HSE12s predicts that a (10$\bar{1}$0) slab of AlPd$_{6}$La$_{2}$ in P$\bar{3}$m1, #164 (9.9 Å film) has a theoretical band gap of 0.00 eV.
DFT-r2SCAN predicts that GeRuSe in Pmn2$_{1}$, #31 has a C$_{44}$ of 125 GPa, a C$_{55}$ of 65.9 GPa and a C$_{66}$ of 112 GPa.
r2SCAN + SOC gives Co$_{4}$NbTi$_{5}$ in P4/mmm, #123 a Nb orbital moment for magnetization along the c axis of -0.004 μ_B and an orbital magnetic moment of niobium with spins along the a axis of 0.001 μ_B.
r2SCAN with HSE06 band edges gives Sb incorporated on the Te sublattice in CaTe$_{2}$O$_{5}$ in P2$_{1}$/c, #14 (site 4e at 0.35 0.14 0.49, in the growth that favours it most) a midgap formation energy of 0.86 eV.
DFT-r2SCAN gives Sr3Pt5In6 in Pmmn a minimum platinum–indium bond distance d$_{min}$ of 2.74 Å, a minimum strontium–indium bond distance d$_{min}$ of 3.17 Å and a minimum strontium–platinum bond distance d$_{min}$ of 3.18 Å.
DFT-r2SCAN gives NbMg$_{2}$AcN$_{4}$ in Pmn2$_{1}$, #31 an effective mass of holes in the a direction of 0.73 mₑ, a m$_{h}$* (∥ b) of 4.0 mₑ and a hole effective mass along [001] of 13 mₑ.
DFT-r2SCAN predicts that Pd$_{4}$MgSc$_{2}$La in R$\bar{3}$m, #166 has an optical absorption per unit volume of a small spherical particle in water between 400 and 700 nm of 26 μm²/μm³ and an optical absorption per unit volume of a small spherical particle in water between 700 and 1350 nm of 4.2 μm²/μm³.
r2SCAN+rVV10 predicts that PtCs$_{2}$F$_{4}$BrCl in I4mm, #107 has a theoretical band gap of 2.21 eV.
DFT-r2SCAN predicts that a (100) slab of cubic Laves phase Cu$_{2}$Mg (outermost layer half a plane of Mg, subsurface 2 Cu) has an azimuthally averaged tensile surface stress of 0.6 N/m.
MACE-MPA-0 (machine-learned potential) predicts that LaY2RhPd2Sn3 in Amm2 has an E$_{form}$ of -0.95 eV atom⁻¹.
r2SCAN+U predicts that CoCu$_{2}$O$_{3}$ in Pmmn, #59 has a largest spin magnetic moment in an atom-centered sphere of 2.56 μ_B and an energy of the lowest competing magnetic order relative to the lowest altermagnetic order of -99 meV per magnetic atom.
DFT-PBEsol gives AlIn$_{4}$P$_{4}$Sb in Imm2, #44 a lowest photon energy hν with α ≥ 10 μm⁻¹ of 1.932 eV, an optical reflectance for 589 nm light of 37.75 %, a 589 nm refractive index of 4.082, an extinction coefficient at 589 nm of 0.637, a 193 nm refractive index of 1.031 and an extinction coefficient at 193 nm of 2.359.
DFT-HSE06 predicts that BaSr2TeO6 in P21/c has a theoretical band gap of 4.94 eV. In experiments on BaSr2TeO6 (phase not stated), the optical gap is 5.17 eV (powder, doped with Dy3+, x = 0.08, diffuse reflectance Tauc plot).
DFT-HSE06 predicts that CdZnHgSe$_{3}$ in Cc, #9 (+2% uniaxial strain along [010], other dimensions held) has a lowest zone-centre optic mode frequency (negative when imaginary) of 31.30 1/cm.
r2SCAN+rVV10 gives fcc Cu (110)/M'-GdTaO$_{4}$ (001), coincidence cell 3 a closest atomic contact across the interface of 1.96 Å and a potential step due to the interface dipole of 0.561 eV.
DFT-r2SCAN gives a (0001) slab of Mg$_{5}$CaAs$_{4}$ in P$\bar{3}$m1, #164 (outermost layer half a plane of Mg, subsurface As, from the bulk band edges) a surface ionisation energy of 3.82 eV.